With GFN1-xTB (tight binding), we obtain for rhombohedral InGa<sub>5</sub>N<sub>6</sub> (space group R3) a conventional cell volume (hexagonal axes, Z = 3) of 488.0 Å³.
With PBE, we obtain for β-MoB (space group Cmcm) a unit cell volume (Z = 4) of 83.20 Å³.
With r²SCAN, we obtain for rhombohedral In<sub>2</sub>B<sub>5</sub>P<sub>3</sub>As<sub>4</sub> (space group R3m) (remark: doubtful: this method may have relaxed the cell to another structure than the given one) a cell volume (hexagonal axes, Z = 3) of 692.5 Å³.
Calculations on orthorhombic Mg<sub>2</sub>TiO<sub>4</sub> (space group Imma) with PBEsol yield a cell volume V (Z = 8) of 597.5 Å³.